First-principles data

At the DFT (r2SCAN) level, Ba₂Pd₄Ge₃Sb (P4̄m2) shows a reflectance (450 nm) of 34 %, a reflectance (550 nm) of 59 %, a reflectance (633 nm) of 63 % and a reflectance (650 nm) of 63 %.
At the DFT (r2SCAN) level, C15 CeNi₂ shows a reflectance (450 nm) of 61 %, a reflectance (550 nm) of 66 %, a reflectance (633 nm) of 60 % and a reflectance (650 nm) of 58 %.
According to DFT (r2SCAN), Mg₃CuZn₂ (Cmmm) has a reflectance (450 nm) of 82 %, a reflectance (550 nm) of 86 %, a reflectance (633 nm) of 88 % and a reflectance (650 nm) of 88 %.
According to r2SCAN+rVV10, plutonium antimonide (P4/mmm) has a reflectance (450 nm) of 34 %, a reflectance (550 nm) of 47 %, a reflectance (633 nm) of 52 % and a reflectance (650 nm) of 52 %.